r2SCAN gives monoclinic Y2Ni6Ga (space group C2/m, monoclinic) a CIELAB lightness L* of 79, an a* of 2, a color parameter b* of 3 and a CIE 1976 a,b chroma of 3.
r2SCAN gives triclinic Zr6RuN (space group P-1, triclinic) a CIELAB lightness L* of 79, an a* of 0.00, a color parameter b* of 1 and a CIE 1976 a,b chroma of 1.
r2SCAN gives trigonal CaAu2Zn2In (space group P-3m1, trigonal) a CIELAB lightness L* of 87, an a* of -3, a color parameter b* of 2 and a CIE 1976 a,b chroma of 3.
r2SCAN gives tetragonal Zr3PdIn4 (space group P4/mmm, tetragonal) a CIELAB lightness L* of 74, an a* of 1, a color parameter b* of 0.00 and a CIE 1976 a,b chroma of 1.
r2SCAN gives rhombohedral Mg3Ir2In2 (space group R-3m, rhombohedral) a CIELAB lightness L* of 80, an a* of -1, a color parameter b* of 7 and a CIE 1976 a,b chroma of 7.
r2SCAN predicts that rhombohedral Tm3Pt4 (space group R-3, rhombohedral) has a CIELAB lightness L* of 79, an a* of -2, a color parameter b* of 5 and a CIE 1976 a,b chroma of 6.
r2SCAN gives Sc2RuGe2 (space group C2/m) a CIELAB lightness L* of 73, an a* of 1, a color parameter b* of -1 and a CIE 1976 a,b chroma of 1.
r2SCAN gives orthorhombic Sc2Ni2Sn (space group Immm, orthorhombic) a CIELAB lightness L* of 77, an a* of -1, a color parameter b* of 2 and a CIE 1976 a,b chroma of 2.
r2SCAN gives tetragonal La2Zn7Ga (space group P-4m2, tetragonal) a CIELAB lightness L* of 79, an a* of 0.00, a color parameter b* of 0.00 and a CIE 1976 a,b chroma of 0.00.
r2SCAN gives antiperovskite Mn3PtN (space group Pm-3m, cubic) a CIELAB lightness L* of 77, an a* of 2, a color parameter b* of 4 and a CIE 1976 a,b chroma of 4.
r2SCAN predicts that YZn5 (space group P6/mmm) has a CIELAB lightness L* of 79, an a* of -1, a color parameter b* of 0.00 and a CIE 1976 a,b chroma of 1.
r2SCAN predicts that orthorhombic Sc2PtSi2 (space group Immm, orthorhombic) has a CIELAB lightness L* of 73, an a* of 1, a color parameter b* of 4 and a CIE 1976 a,b chroma of 4.
r²SCAN+rVV10 predicts that orthorhombic Sr6Au2Ga (space group Fmmm, orthorhombic) has a CIELAB lightness L* of 86, an a* of -9, a color parameter b* of 14 and a CIE 1976 a,b chroma of 17.
r2SCAN predicts that cubic ordered YGa0.5Al0.5 (space group Fm-3m, cubic) has a CIELAB lightness L* of 83, an a* of 1, a color parameter b* of -2 and a CIE 1976 a,b chroma of 2.
r2SCAN predicts that LiLa2Rh4P3 (space group P-4m2) has a CIELAB lightness L* of 72, an a* of 1, a color parameter b* of -1 and a CIE 1976 a,b chroma of 1.
r2SCAN predicts that orthorhombic CaW2B6 (space group Immm, orthorhombic) has a CIELAB lightness L* of 73, an a* of 0.00, a color parameter b* of 5 and a CIE 1976 a,b chroma of 5.